DFT results

La4Al13 (C2/m) by DFT (r2SCAN) -> unit cell volume (Z = 2) 756.8 Å³, volume per atom 22.26 Å³
HfIr6Zn5 (#65) by DFT (r2SCAN) -> conventional cell volume 339.4 Å³, number of atoms in the cell 24